DFT results

monoclinic Ag₂MgMnO₄ in P2/m was studied in r2SCAN+U, where its electron effective mass equals 1.60 mₑ.